Simulation summary

monoclinic Zr4PSe5 (space group C2/m) by DFT-r2SCAN -> calculated electronic band gap 0.00 eV
LaBi2Sb2 (space group Cmcm) by r²SCAN+rVV10 -> 5d-projected electron count per La site in the occupied bands 2.2, 4f-projected electron count per La site in the occupied bands 0.2, lanthanum 4f band centre (filled states only, Fermi level at zero) -1.52 eV, 6s-projected electron count per Bi site in the occupied bands 1.9, bismuth 6s band centre (filled states only, Fermi level at zero) -11.04 eV, 6p-projected electron count per Bi site in the occupied bands 3.0
tetragonal strontium bismuth arsenide Sr2BiAs2 (space group P4/mbm) by r²SCAN+rVV10 -> resistivity–mean free path product along the worst axis 35.8 ×10⁻¹⁶ Ω m²
Y6Ni2Al (space group Immm) by DFT-r2SCAN -> stiffness coefficient c44 29.9 GPa, stiffness coefficient c55 20.5 GPa, stiffness coefficient c66 28.8 GPa
Cs2(OH)F (space group P21/m) by DFT-r2SCAN -> average atomic basin volume of cesium from Bader analysis 36.5 Å³, average atomic basin volume of oxygen from Bader analysis 20.1 Å³, average atomic basin volume of hydrogen from Bader analysis 3.9 Å³, average atomic basin volume of fluorine from Bader analysis 19.6 Å³
Hf2Ni2Cu3 (space group C2/m) by DFT-r2SCAN -> hyperbolic window width 0.00 eV, mean interband ε″ (800–2500 nm) 44
tetragonal zircon bismuth vanadate, Pb substituting for Bi by r²SCAN with HSE06 band edges -> trap level Et − Ev (+/-) 1.00 eV, trap depth Ec − Et (+/-) 2.74 eV
RbMgAsI6 (space group P312), Li on Mg's site by r²SCAN+rVV10 with HSE06 band edges (remark: further charges may be stable) -> zero-phonon energy for electron capture at a centre of charge 0 2.02 eV, lattice reorganization energy λ (e⁻ capture, initial q = 0) 1.16 eV, average phonon energy for electron capture in charge state 0 15 meV, lower-bound Huang-Rhys factor for capture of an electron by the defect with charge 0 77.5, classical nonradiative multiphonon (NMP) barrier for electron capture in charge state 0 0.16 eV, PL peak position for radiative electron capture by the 0 charge state 0.86 eV
rhombohedral GaAuBi2 intermetallic (space group R3m) by r²SCAN+D4 -> N(E) within ~0.2 eV of EF 0.505 states/eV per atom, average electron speed at the Fermi level 6.195 10⁵ m/s
monoclinic La(CN2)Cl (space group P21/m), interstitial H by r²SCAN with HSE06 band edges -> ZPL energy for hole capture by the -1 charge state 2.71 eV, Franck-Condon shift dFC for capture of a hole by a center of charge -1 2.02 eV, mean energy of the phonons coupled to hole capture by a centre of charge -1 25 meV, HR factor S, lower limit (h⁺ capture, charge state -1) 79.4, classical nonradiative hole-trapping barrier (defect charge -1 before capture) 0.06 eV
Nb4RuAlC2 (space group P-6m2) by PET-OMat-S (machine-learned potential) -> lowest Γ-point phonon frequency excluding acoustic modes (imaginary reported as negative) 62.36 1/cm
trigonal barium tin vanadium oxide BaSnV2O8 (space group P-3) by DFT-r2SCAN -> root-mean-square displacement of Ba along one axis at 0 K 0.047 Å, root-mean-square displacement of Sn along one axis at 0 K 0.034 Å, root-mean-square displacement of V along one axis at 0 K 0.040 Å, root-mean-square displacement of O along one axis at 0 K 0.066 Å
Heusler HfPd2Sn (space group Fm-3m), -1.6% biaxial strain in the (001) plane by DFT-PBEsol -> lowest Γ-point phonon frequency excluding acoustic modes (imaginary reported as negative) 92.63 1/cm
orthorhombic GeSbS (space group P2221) by r²SCAN+rVV10 -> E_form -0.20 eV per atom
Au2SiBi2 (space group P21/m) by DFT-HSE06 -> calculated electronic band gap 0.00 eV
hexagonal calcium zinc germanide CaZnGe (space group P63/mmc) by DFT-r2SCAN -> reflectivity at 450 nm 51 %, reflectivity at 550 nm 59 %, reflectivity at 633 nm 58 %, reflectivity at 650 nm 57 %
tetragonal niobium ruthenium carbide NbRu5C4 (space group P4/mmm) by r²SCAN+SOC (remark: doubtful) -> N(E) within ~0.2 eV of EF 0.584 states/eV per atom
GaMoF6 (space group R-3) by r²SCAN+U -> me* in the ab plane 1.8 m_e, electron effective mass along [001] 1.1 m_e
monoclinic C6H3FeN2O5 (space group C2/c) by r²SCAN+rVV10 -> mean Bader charge on iron atoms 1.93 e, mean Bader charge on carbon atoms 1.03 e, mean Bader charge on oxygen atoms -1.22 e, mean Bader charge on nitrogen atoms -1.31 e, mean Bader charge on hydrogen atoms 0.20 e
orthorhombic Ba3P3I2 (space group Pnma) by r²SCAN+rVV10 -> unscreened free-electron (Drude) plasma energy 1.23 eV, smallest eigenvalue of the unscreened plasma frequency tensor 0.11 eV, lowest-energy plasmon 0.81 eV, interband transition threshold 0.99 eV, width of the transparent region above the plasmon frequency 0.18 eV, solar absorptance αs (opaque) 79 %
tetragonal cesium rubidium cadmium hydride CsRb2CdH5 (space group I4/mcm), Ba substituting for Cs, atomic chemical potentials pinned by the products of host decomposition by r²SCAN with HSE06 band edges -> formation energy at the VBM for charge state +1 -1.59 eV, formation energy at the VBM for charge state 0 1.85 eV, formation energy at the VBM for charge state -1 6.02 eV
Y2AuZn3Ga4 (space group P-4m2) by DFT-r2SCAN -> average volume per atom 18.3 Å3/atom
Tl3PbBr5 (space group P212121) by r²SCAN+rVV10 and r²SCAN -> electron–LO-phonon coupling constant αe 3.53, conduction-band polaron binding energy 55 meV, Fröhlich α (holes) 5.58, average energy of the polar longitudinal-optic modes 15 meV
orthorhombic ordered SnSe0.5S0.5 (space group Pmn21) by r²SCAN+rVV10 and r²SCAN -> stiffness coefficient c11 80.6 GPa, stiffness coefficient c12 14.4 GPa, stiffness coefficient c13 32.7 GPa, stiffness coefficient c22 54.6 GPa, stiffness coefficient c23 17.9 GPa, stiffness coefficient c33 35.9 GPa
tetragonal lithium calcium germanate (space group I-42m) by DFT-r2SCAN (remark: signs depend on the cell's orientation) -> r63 1.25 pm/V, r41 0.51 pm/V
Cd4Te2SeS (space group I-42m) by r²SCAN+rVV10 -> basal-plane hole effective mass 0.51 m_e, mh* (∥ c) 0.80 m_e
tetragonal calcium titanate (space group I4/mcm), +1.5% strain along [110], no Poisson relaxation by DFT-HSE06 -> average nearest-neighbor distance ⟨dNN⟩ 2.044 Å, minimum first-shell distance around Ca 2.443 Å, maximum first-shell bond length around calcium 2.699 Å
triclinic BaAu2GeSeS3 (space group P1), electron carriers by r²SCAN + SOC (remark: The undoped crystal's own electrons and holes change the coefficient by 10 μV/K or more up to 10¹⁸ per cm³ at 900 K, and the second set's often at heavier doping and lower temperature too. Those values hang on the gap, and on giving electrons and holes the same relaxation time. r2SCAN usually makes a gap too narrow. HSE06 gives these bands a gap of 1.44 eV) -> Seebeck coefficient at room temperature and a carrier concentration of 1e+18 cm⁻³ -377 μV K⁻¹, Seebeck coefficient at room temperature and a carrier concentration of 1e+19 cm⁻³ -197 μV K⁻¹, Seebeck coefficient at room temperature and a carrier concentration of 1e+20 cm⁻³ -84 μV K⁻¹, Seebeck coefficient at room temperature and a carrier concentration of 1e+21 cm⁻³ -33 μV K⁻¹
monoclinic rubidium sodium plutonium selenide Rb2Na2PuSe4 (space group C2/m) by r²SCAN+rVV10 -> energy separation to the next valence band of the same spin 0.04 eV
tetragonal K2CuCl4·2H2O (space group P42/mnm), (101) facet, top layer H, then Cl by DFT-r2SCAN -> mean in-plane tensile surface stress 0.4 N/m
monoclinic silver vanadium telluride AgVTe4 (space group C2/m) by r²SCAN+rVV10 (remark: metallic, and in good metals electrons carry most of the heat) -> B/G 1.77, longitudinal speed of sound 3.03 km s⁻¹, transverse elastic wave velocity vt 1.72 km s⁻¹, vm 1.91 km s⁻¹, Debye characteristic temperature 188 K, minimum lattice thermal conductivity 0.39 W/m-K
Fe3TeO8 (space group P2) by r²SCAN+U -> total spin moment M_spin with spin–orbit coupling (SOC) 4.00 μB per formula unit